Simulation summary

At the r2SCAN+rVV10 level, Se2S (space group C2, no. 5) (absolute temperature 300 K) shows a third-order force as a percentage of the second-order force for classical thermal displacements of 20, a 100 × τ_4ph⁻¹/τ_total⁻¹ for heat-carrying modes of 13 and a tunnelling contribution as a percentage of thermal conductivity of 3.
At the r2SCAN level, Li5NbO5 (space group C2/c, no. 15) (absolute temperature 300 K) shows a third-order force as a percentage of the second-order force for classical thermal displacements of 18, a 100 × τ_4ph⁻¹/τ_total⁻¹ for heat-carrying modes of 9 and a tunnelling contribution as a percentage of thermal conductivity of 20.
At the r2SCAN+rVV10 level, MgAl2Se4 (space group I-42m, no. 121) (absolute temperature 300 K) shows a third-order force as a percentage of the second-order force for classical thermal displacements of 18, a 100 × τ_4ph⁻¹/τ_total⁻¹ for heat-carrying modes of 8 and a tunnelling contribution as a percentage of thermal conductivity of 1.
At the r2SCAN+rVV10 level, ZrTeSeS (space group P21/m) (at 600 K) shows a third-order force as a percentage of the second-order force for classical thermal displacements of 25, a 100 × τ_4ph⁻¹/τ_total⁻¹ for heat-carrying modes of 9 and a tunnelling contribution as a percentage of thermal conductivity of 7.
According to r2SCAN+rVV10, VO2F (vanadium dioxide fluoride) (space group Pnma, no. 62) (absolute temperature 600 K) has a third-order force as a percentage of the second-order force for classical thermal displacements of 22, a 100 × τ_4ph⁻¹/τ_total⁻¹ for heat-carrying modes of 27 and a tunnelling contribution as a percentage of thermal conductivity of 19.
According to r2SCAN+U, NiFeGaO4 (space group Imma, no. 74) (absolute temperature 600 K) has a third-order force as a percentage of the second-order force for classical thermal displacements of 23, a 100 × τ_4ph⁻¹/τ_total⁻¹ for heat-carrying modes of 7 and a tunnelling contribution as a percentage of thermal conductivity of 6.
At the r2SCAN level, TiAl2 (space group Cmmm) (at 600 K) shows a third-order force as a percentage of the second-order force for classical thermal displacements of 17, a 100 × τ_4ph⁻¹/τ_total⁻¹ for heat-carrying modes of 17 and a tunnelling contribution as a percentage of thermal conductivity of 3.
At the r2SCAN+rVV10 level, Sr5N2Se2 (space group C2/m, no. 12) (absolute temperature 300 K) shows a third-order force as a percentage of the second-order force for classical thermal displacements of 18, a 100 × τ_4ph⁻¹/τ_total⁻¹ for heat-carrying modes of 13 and a tunnelling contribution as a percentage of thermal conductivity of 13.